tetragonal GaRh2Ti in I4/mmm by r2SCAN → energy above hull (E_hull) 0.0 meV atom⁻¹, cohesive energy E_c 5.55 eV per atom, total density of states (TDOS) at E_F 0.27 per eV per atom, γ_bare 2.56 mJ/(mol K²), density 9.57 g/cm^3
rhombohedral AgAu3Sc4 in R-3m by r2SCAN → energy above hull (E_hull) 3 meV atom⁻¹, cohesive energy E_c 4.38 eV per atom, total density of states (TDOS) at E_F 0.60 per eV per atom, γ_bare 11.36 mJ/(mol K²), density 9.35 g/cm^3, formation energy E_f calculated with spin–orbit coupling (SOC) -0.753 eV per atom
tetragonal MoPd9Zn2 in P4/mmm by r2SCAN → energy above hull (E_hull) 32 meV atom⁻¹, cohesive energy E_c 4.04 eV per atom, total density of states (TDOS) at E_F 0.67 per eV per atom, γ_bare 19.1 mJ/(mol K²), density 11.19 g/cm^3
cubic Hf2RhRu in Fm-3m by r2SCAN → energy above hull (E_hull) 54 meV atom⁻¹, cohesive energy E_c 6.97 eV per atom, total density of states (TDOS) at E_F 0.74 per eV per atom, γ_bare 7.00 mJ/(mol K²), density 13.69 g/cm^3, formation energy E_f calculated with spin–orbit coupling (SOC) -0.859 eV per atom
rhombohedral CrSe8V3 in R-3m by r²SCAN+rVV10 → energy above hull (E_hull) 35 meV atom⁻¹, cohesive energy E_c 4.13 eV per atom, total density of states (TDOS) at E_F 0.56 per eV per atom, γ_bare 15.8 mJ/(mol K²), density 5.55 g/cm^3
monoclinic Au2Pd3Y2 in C2/m by r2SCAN → energy above hull (E_hull) 55 meV atom⁻¹, cohesive energy E_c 4.77 eV per atom, total density of states (TDOS) at E_F 0.34 per eV per atom, γ_bare 5.60 mJ/(mol K²), density 11.26 g/cm^3, formation energy E_f calculated with spin–orbit coupling (SOC) -0.862 eV per atom
La5In2Si in Pbam by r2SCAN → energy above hull (E_hull) 31 meV atom⁻¹, cohesive energy E_c 4.20 eV per atom, total density of states (TDOS) at E_F 0.79 per eV per atom, γ_bare 14.80 mJ/(mol K²), density 6.27 g/cm^3
Mn2CuGe in P4/mmm by r2SCAN → energy above hull (E_hull) 12 meV atom⁻¹, cohesive energy E_c 3.70 eV per atom, total density of states (TDOS) at E_F 0.35 per eV per atom, γ_bare 3.24 mJ/(mol K²), density 7.46 g/cm^3
cubic Mo3Nb in Fm-3m by r2SCAN → energy above hull (E_hull) 0.0 meV atom⁻¹, cohesive energy E_c 5.92 eV per atom, total density of states (TDOS) at E_F 0.53 per eV per atom, γ_bare 4.96 mJ/(mol K²), density 9.80 g/cm^3
orthorhombic GeMn2 in Pnma by r2SCAN → energy above hull (E_hull) 13 meV atom⁻¹, cohesive energy E_c 3.61 eV per atom, total density of states (TDOS) at E_F 0.61 per eV per atom, γ_bare 4.32 mJ/(mol K²), density 6.74 g/cm^3
hexagonal Ga2NiTi6 in P-62m by r2SCAN → energy above hull (E_hull) 0.0 meV atom⁻¹, cohesive energy E_c 4.67 eV per atom, total density of states (TDOS) at E_F 0.55 per eV per atom, γ_bare 11.79 mJ/(mol K²), density 5.60 g/cm^3
monoclinic S6Ta2V in C2/m by r²SCAN+rVV10 → energy above hull (E_hull) 0.0 meV atom⁻¹, cohesive energy E_c 5.64 eV per atom, total density of states (TDOS) at E_F 0.28 per eV per atom, γ_bare 5.94 mJ/(mol K²), density 5.57 g/cm^3, formation energy E_f calculated with spin–orbit coupling (SOC) -1.186 eV per atom
orthorhombic Au9Ca2SnZn2 in C222 by r2SCAN → energy above hull (E_hull) 33 meV atom⁻¹, cohesive energy E_c 3.37 eV per atom, total density of states (TDOS) at E_F 0.38 per eV per atom, γ_bare 12.5 mJ/(mol K²), density 12.94 g/cm^3, formation energy E_f calculated with spin–orbit coupling (SOC) -0.435 eV per atom
Ba12SrAg5 in Immm by r2SCAN → energy above hull (E_hull) 26 meV atom⁻¹, cohesive energy E_c 2.39 eV per atom, total density of states (TDOS) at E_F 0.92 per eV per atom, γ_bare 39.1 mJ/(mol K²), density 4.30 g/cm^3
tetragonal AgLa5Pt2 in I4/mcm by r2SCAN → energy above hull (E_hull) 36 meV atom⁻¹, cohesive energy E_c 4.96 eV per atom, total density of states (TDOS) at E_F 0.97 per eV per atom, γ_bare 18.32 mJ/(mol K²), density 8.45 g/cm^3, formation energy E_f calculated with spin–orbit coupling (SOC) -0.716 eV per atom
TiInBi in Ima2 by r2SCAN → energy above hull (E_hull) 107 meV atom⁻¹, cohesive energy E_c 3.23 eV per atom, total density of states (TDOS) at E_F 0.66 per eV per atom, γ_bare 4.62 mJ/(mol K²), density 8.64 g/cm^3, formation energy E_f calculated with spin–orbit coupling (SOC) -0.089 eV per atom
orthorhombic CHf3Ni in Cmcm by r2SCAN → energy above hull (E_hull) 10 meV atom⁻¹, cohesive energy E_c 6.93 eV per atom, total density of states (TDOS) at E_F 0.62 per eV per atom, γ_bare 7.25 mJ/(mol K²), density 12.56 g/cm^3, formation energy E_f calculated with spin–orbit coupling (SOC) -0.660 eV per atom
hexagonal B4Ir3Ti in P63/m by r2SCAN → energy above hull (E_hull) 76 meV atom⁻¹, cohesive energy E_c 6.85 eV per atom, total density of states (TDOS) at E_F 0.41 per eV per atom, γ_bare 7.76 mJ/(mol K²), density 13.21 g/cm^3, formation energy E_f calculated with spin–orbit coupling (SOC) -0.487 eV per atom
tetragonal La2P3Pt6 in I41/amd by r2SCAN → energy above hull (E_hull) 17 meV atom⁻¹, cohesive energy E_c 5.85 eV per atom, total density of states (TDOS) at E_F 0.47 per eV per atom, γ_bare 12.3 mJ/(mol K²), density 12.77 g/cm^3, formation energy E_f calculated with spin–orbit coupling (SOC) -1.078 eV per atom
hexagonal Er in P63/mmc by r2SCAN → energy above hull (E_hull) 0.0 meV atom⁻¹, total density of states (TDOS) at E_F 0.85 per eV per atom, γ_bare 2.01 mJ/(mol K²), density 8.92 g/cm^3, net non-4f magnetic moment 0.59 μB per formula unit; vs experiment: Sommerfeld coefficient = 8.7 mJ/(mol K²), density = 9.045 g/cm³ (hexagonal, 298 K)
tetragonal AsIr2SiSr in I4mm by r2SCAN → energy above hull (E_hull) 53 meV atom⁻¹, cohesive energy E_c 5.53 eV per atom, total density of states (TDOS) at E_F 0.28 per eV per atom, γ_bare 3.30 mJ/(mol K²), density 10.33 g/cm^3, formation energy E_f calculated with spin–orbit coupling (SOC) -0.793 eV per atom
tetragonal IrRuY2 in P4/mmm by r2SCAN → energy above hull (E_hull) 52 meV atom⁻¹, cohesive energy E_c 6.01 eV per atom, total density of states (TDOS) at E_F 0.44 per eV per atom, γ_bare 4.20 mJ/(mol K²), density 9.93 g/cm^3, formation energy E_f calculated with spin–orbit coupling (SOC) -0.580 eV per atom
monoclinic AsCu2F6 in C2/c by r²SCAN+rVV10 → energy above hull (E_hull) 137 meV atom⁻¹, cohesive energy E_c 3.66 eV per atom, total density of states (TDOS) at E_F 0.23 per eV per atom, γ_bare 4.95 mJ/(mol K²), density 4.40 g/cm^3
tetragonal Li4PbPt2Sn in P-4m2 by r2SCAN → energy above hull (E_hull) 0.0 meV atom⁻¹, cohesive energy E_c 3.58 eV per atom, total density of states (TDOS) at E_F 0.33 per eV per atom, γ_bare 6.16 mJ/(mol K²), density 9.50 g/cm^3, formation energy E_f calculated with spin–orbit coupling (SOC) -0.586 eV per atom